Simulation summary

| formula | space group | case | method | magnetization M [Bohr magnetons per atom] |
|---|---|---|---|---|
| UHfSe₄ | C2/m | - | r²SCAN+rVV10 | 0.33 |
| K₃CoBr₅ | I4/mcm | - | r²SCAN+U+rVV10 | 0.00 |
| Ti3Pd2PtIn3 | P-62m | - | WC | 0.14 |
| Th3P4-type Sm₃S₄ | - | on the lattice of La3S4 | HISS | 2.29 |